Simulation summary

formula	space group	system	method	result
CdSTe (Te content 62.5%)	P6$_{3}$mc	randomly mixed alloy	r²SCAN+rVV10	⟨d$_{NN}$(Cd–S)⟩ 2.57 angstrom; ⟨d$_{NN}$(Cd–Te)⟩ 2.81 angstrom
Al$_{0.933}$Ru$_{0.067}$P	F$\bar{4}$3m	randomly mixed alloy	r2SCAN	⟨d$_{NN}$(Al–P)⟩ 2.37 angstrom; ⟨d$_{NN}$(Ru–P)⟩ 2.28 angstrom